DFT results

[r2SCAN+rVV10] Na2Sn2Te3 [I2_13, cubic]: net magnetic moment = 0.00 μB per formula unit
[r2SCAN+rVV10] MnNiP2 [P2_1/m, monoclinic]: net moment per formula unit = 0.00 μB
[r2SCAN meta-GGA] V3Fe [Fm-3m, cubic]: net moment per formula unit = 0.70 μB
[r2SCAN+rVV10] TlCu3In6SnSe13 [R3, rhombohedral]: magnetic moment = 0.00 μB per formula unit
[r2SCAN+rVV10] LiSrBi2Br [Cmcm, orthorhombic]: total magnetic moment = 0.00 μB/formula unit
[r2SCAN meta-GGA] LiV2O5 [Pnma] (remark: other calculations of this phase find no net moment): net moment per formula unit = 1.00 μB
[r2SCAN50] CsKNiCl5 [Imm2, orthorhombic] (remark: another spin order may be lower): total magnetic moment per formula unit = 1.00 μB
[r2SCAN+rVV10] Tl2MgSnSe4 [I-42m, tetragonal]: magnetic moment = 0.00 μB/formula unit
[r2SCAN meta-GGA] La2MnNi9 [Cmmm]: net magnetic moment = 6.52 μB per formula unit
[DFT (PBE)] Ba3ScS4Br [I4/mcm, tetragonal]: net magnetic moment = 0.00 μB/formula unit
[PBEsol+SOC] DyAu3Ga2 [P6/mmm, hexagonal] (remark: another spin order may be lower): magnetic moment = 4.50 μB/formula unit
[PBE+U] Ag2MnFeF7 [Imma, orthorhombic]: magnetic moment per formula unit = 0.00 μB
[HSE06 hybrid DFT] PdNi2Al [P4/mmm] (remark: another spin order may be lower): magnetic moment per formula unit = 1.30 μB
[r2SCAN meta-GGA] Pt3Al5Si [C2/c, monoclinic]: total spin moment = 0.00 μB per formula unit
[r2SCAN meta-GGA] NaCN2H (sodium hydrogen cyanamide) [Pbcm, orthorhombic]: net magnetic moment = 0.00 μB per formula unit
[r2SCAN meta-GGA] Ba3Eu2MoO9 [C2/m, monoclinic]: magnetic moment per formula unit = 12.0 μB
[LAK] antiperovskite Fe3ZnC: total magnetic moment per formula unit = 7.06 μB
[r2SCAN+rVV10] Pb4SnTe5 [R-3m]: net magnetic moment = 0.00 μB per formula unit
[HSE06+D3] BeAl2Te4 [I-4, tetragonal]: magnetic moment = 0.00 μB per formula unit
[PBEsol+SOC] Ce6IrO12 [R-3, rhombohedral] (remark: another spin order may be lower): total magnetic moment = 2.64 μB/formula unit
[r2SCAN+U] Ga4V2O9 [P-3c1, trigonal]: magnetic moment = 0.00 μB per formula unit
[r2SCAN meta-GGA] ZrHg3 [Pm-3m]: magnetic moment = 0.00 μB/formula unit
[r2SCAN meta-GGA] Mg2CoIn3 [P6_3/mmc, hexagonal]: magnetic moment per formula unit = 0.00 μB
[DFT-LDA] Pd3NiCu2 [P4/mmm]: total spin moment = 1.27 μB/formula unit
[r2SCAN meta-GGA] NiSb2O6 (nickel antimonate) [Cmmm, orthorhombic] (remark: another spin order may be lower): magnetic moment = 2.01 μB per formula unit
[r2SCAN meta-GGA] ScMnPd2 [P4/mmm] (remark: other calculations of this phase find no net moment): net magnetic moment per f.u. = 3.90 μB
[r2SCAN meta-GGA] Lu4Ta12O35Se [Cm]: magnetic moment = 0.00 μB/formula unit
[r2SCAN+rVV10] Na3BiS4 [P6_3/mmc, hexagonal]: net moment = 0.00 μB/formula unit
[r2SCAN meta-GGA] Ru2FeSi [Fm-3m]: total spin moment per formula unit = 4.1 μB
[HSE06 hybrid DFT] NaBaTiNbO6 [Cm]: net magnetic moment = 0.00 μB per formula unit
[r2SCAN meta-GGA] GeO2 (germanium oxide) [Pnma, orthorhombic]: net magnetic moment per f.u. = 0.00 μB
[r2SCAN+U] Ba2FeTiO6 [I4/mmm, tetragonal]: magnetic moment per formula unit = 4.0 μB